First-principles data

At the r2SCAN+rVV10 level, BiLaCaO (P4/nmm) shows a plasma frequency of 1.22 eV, a root mean square (RMS) electron velocity on the Fermi surface of 2.79 ×10⁵ m/s, a product of resistivity and mean free path of 99.7 ×10⁻¹⁶ Ω m², a minimum plasma frequency of 0.94 eV, a largest principal plasma frequency of 1.34 eV and a resistivity scaling figure of merit ρλ for the best axis of 85.2 ×10⁻¹⁶ Ω m². According to r2SCAN, Ga16Co3Zr4 (P4/mmm) has an imaginary dielectric function ε2 (interband only) at 0.5 eV of 42, an imaginary dielectric function ε2 (interband only) at 0.75 eV of 39, an imaginary dielectric function ε2 (interband only) at 1 eV of 38, an imaginary dielectric function ε2 (interband only) at 1.25 eV of 36, an imaginary dielectric function ε2 (interband only) at 1.5 eV of 31 and an imaginary dielectric function ε2 (interband only) at 2 eV of 25. According to r2SCAN, a (001) slab of IrRhY (Imma) (half a layer of Rh termination above Y) has a direction-averaged surface stress (tensile positive) of 2.7 N/m. According to HSE06, a neutral Al vacancy in Sr3ZrAl2O9 (P-3m1) (45-atom cell) has an electronic density of states near the Fermi level (within about 0.4 eV) of 0.505 states/eV per atom. According to HSE06, a nitrogen-for-sulfur substitution (N_S) in Y4Si2O7S3 (I41/amd) (site 16f at 0.35 0 0) has an acceptor level (0/-1) above Ev of 0.86 eV and an acceptor level (0/-1) below Ec of 2.67 eV. At the r2SCAN level, Sn4AuPd3Ba2 (P-4m2) shows an occupation n_5s per Sn atom of 1.6, a normalized first moment of the occupied Sn 5s projected density of states about EF of -7.30 eV, an occupation n_5p per Sn atom of 3.0 and a normalized first moment of the occupied Sn 5p projected density of states about EF of -2.57 eV. At the HSE06 level, a magnesium monovacancy (V_Mg) in Mg4Bi2O9 (P-3c1) (site 4d at 1/3 2/3 0.31) shows a transition level (0/-2) above Ev of 1.55 eV and a transition level (0/-2) below Ec of 1.30 eV. According to PBEsol, HgAg2SiOTe3 (Cm) has a lowest Γ-point phonon frequency excluding acoustic modes (imaginary reported as negative) of 12.83 1/cm. According to r2SCAN, a neutral aluminum monovacancy (V_Al) in Ti7AlN8 (Fm-3m) (Al-rich) has an E_f of 1.1 eV. According to r2SCAN, YbTe3O8 (P-1) has a V/N of 13 A^3/atom. According to r2SCAN, the (110) surface of L12 YPt3 (Pm-3m) (ending in YPt over 2 Pt) has a work function Φ of 3.1 eV. At the PET-OMat-S (machine-learned potential) level, FePt3Cu2 (Cmmm) shows a V/N of 14 A^3/atom. At the r2SCAN level, FeAl (iron monoaluminide) (Imma) (at 2 GPa) shows a first-shell Fe bond distance (max.) of 3.122 Å and a ΔV/V0 of -1.413 %. At the r2SCAN level, Al6PtCo5 (Cmmm) shows a DOS at EF with SOC of 0.22 per eV per atom and a cohesive energy including spin-orbit coupling of 4.78 eV per atom. According to GW (G0W0 from r2SCAN), YCrO4 (I41/a) has a Z factor at the valence band edge of 0.70 and a renormalisation factor Z at the conduction-band minimum of 0.70. According to r2SCAN+rVV10, tetradymite-type Bi2TeSe2 has a principal component of the electric field gradient at the bismuth site of 2.31 ×10²¹ V/m², an EFG asymmetry (Bi) of 0.00, a magnitude of the Bi quadrupole coupling constant of 23.5 MHz, a highest ν_NQR(Bi) of 3.92 MHz, a principal component of the electric field gradient at the tellurium site of 16.2 ×10²¹ V/m² and an EFG asymmetry (Te) of 0.00. According to LDA, PtZrS4 (P-1) has a reciprocal of the direction-averaged inverse hole effective mass of 0.856 m0. According to a model fitted to full electron-phonon transport (PBEsol, on bands fitted to HSE06's), Cd2SiS4 (I-4) (carriers: both) has an optimal orientation-averaged n-type S²σ from a model fitted to full e-ph matrix elements of 3.9 μW/(cm K²). At the r2SCAN+rVV10 level, R-3m Bi4Se3(0001) on R3m GeTe(11-20) shows a minimum interfacial distance of 3.24 Å and an interfacial dipole shift of -0.24 eV. At the HSE06 level, the vacancy-oxygen pair (V_F–O_F) in CaF2 (calcium fluoride) (Fm-3m) (remark: the host may rearrange around O_F–v_F(+2); shallow levels aren't counted) shows an upper limit of the stable charge-state range of 2 e. At the r2SCAN+rVV10 with HSE06 band edges level, the P-4m2 CdZnTe2 (001) [zincblende (100)]/P4mm PbTiO3 (100) heterojunction shows a valence band step from PbTiO3 to CdZnTe2 of 1.97 eV and a conduction band step from PbTiO3 to CdZnTe2 of 0.65 eV. At the r2SCAN level, InPd6NaO8 (Pm-3) shows a real part of the dielectric constant at a wavelength of 633 nm of 6.4 and an imaginary permittivity ε″ at 633 nm of 11. According to r2SCAN, Bi4SnAs3 (R3m) has a signed spin polarisation of the current (majority +, minority −) of 0.00 %, a smallest unscreened plasma frequency for any polarisation direction of 2.68 eV, a ħω_p (largest principal component) of 2.72 eV, a resistivity–MFP product of 44.3 10⁻¹⁶ Ω m², a ρ × λ (best axis) of 43.6 10⁻¹⁶ Ω m² and a ρλ along the worst axis of 44.6 10⁻¹⁶ Ω m². According to r2SCAN+SOC, holes in Li4Ca2MgSi2N6 (C2/m) has a thermopower at 900 K for a doping level of 1e+18 cm⁻³ of 812 μV K⁻¹, a thermopower at 900 K for a doping level of 1e+19 cm⁻³ of 614 μV K⁻¹, a thermopower at 900 K for a doping level of 1e+20 cm⁻³ of 415 μV K⁻¹ and a thermopower at 900 K for a doping level of 1e+21 cm⁻³ of 219 μV K⁻¹. At the r2SCAN level, CaIr2Ge2 (P4/nmm) shows a L* value of 78, an a* (CIELAB colour) of 4, a color parameter b* of 4 and a colour coordinate C* (CIELAB) of 6. According to r2SCAN, SrZn2GaAl (Imm2) has a volume-specific absorption cross-section σ_abs/V of a small sphere in H₂O (400–700 nm) of 14 μm²/μm³ and a volume-specific absorption cross-section σ_abs/V of a small sphere in H₂O (700–1350 nm) of 7.7 μm²/μm³. According to r2SCAN+U, Ca5Y3Mn3Ti5O24 (P1) has an electron band mass of 2.30 m0. At the PBEsol+U level, 2H-CuYO2 shows a calculated band-gap energy of 3.2 eV. When CuYO2 (phase not stated) is measured, the optical gap is 3.5 eV. According to r2SCAN+rVV10 with HSE06 band edges, V on W's site in WO2Cl2 (Pmc21) (in equilibrium with the phases into which the crystal would decompose) (remark: further charges may be stable) has a formation energy (EF = Eg/2) of 2.69 eV. At the r2SCAN+SOC level, CuNi9V2 (P4/mmm) shows a magnetocrystalline anisotropy energy per unit volume of -0.064 MJ/m³ and a MAE of -0.052 meV per magnetic atom. At the LDA level, SrAgIn (Imm2) (-2.25% biaxial strain in the (001) plane) shows a calculated band-gap energy of 0.0 eV. At the r2SCAN level, CoMoSi (Ama2) shows a density ρ of 8.44 g/cm^3, an E_coh of 5.46 eV per atom and a D(EF) of 0.255 per eV per atom.